At the WC level, cubic antiperovskite Sr₃NAs shows a cell volume V (5 atoms) of 129.0 Å³ and a volume per atom of 25.80 Å³.
At the PBEsol level, tetragonal MgAg₂SnSe₄ (I-42m, #121) shows a unit cell volume (16 atoms) of 428.2 Å³.